## NiAu2 (C2/m), (001) surface, 6.7 Å film
PBEsol+DMFT results
largest screened d-shell local moment in the paramagnetic phase: 0.578 μ_B
max. instantaneous d moment: 1.022 μ_B
m*/m_band: 3.519

## CaNi2F6 (C2/m, No. 12)
PBEsol+DMFT results
largest screened d-shell local moment in the paramagnetic phase: 1.932 μ_B
max. instantaneous d moment: 1.949 μ_B

## Hf3MoSe6 (R-3, No. 148)
PBEsol+DMFT results
largest screened d-shell local moment in the paramagnetic phase: 1.129 μ_B
max. instantaneous d moment: 1.962 μ_B
m*/m_band: 1.998

## MnHfAs2O8 (I-4m2, No. 119)
PBEsol+DMFT results
remark: not the ground state
largest screened d-shell local moment in the paramagnetic phase: 4.855 μ_B
max. instantaneous d moment: 4.870 μ_B

## ScFe2Al4 (I4/mmm), neutral Sc-on-Al antisite, 28-atom cell
PBEsol+DMFT results
largest screened d-shell local moment in the paramagnetic phase: 1.238 μ_B
max. instantaneous d moment: 2.054 μ_B

## NbPdSi (I4mm)
PBEsol+DMFT results
largest screened d-shell local moment in the paramagnetic phase: 0.120 μ_B
max. instantaneous d moment: 1.732 μ_B
m*/m_band: 1.096

## MnTe (I-4m2, No. 119)
PBEsol+DMFT results
largest screened d-shell local moment in the paramagnetic phase: 4.800 μ_B
max. instantaneous d moment: 4.821 μ_B

## Ni2AgCu3 (P4/mmm, No. 123)
PBEsol+DMFT results
largest screened d-shell local moment in the paramagnetic phase: 0.239 μ_B
max. instantaneous d moment: 0.981 μ_B
m*/m_band: 1.790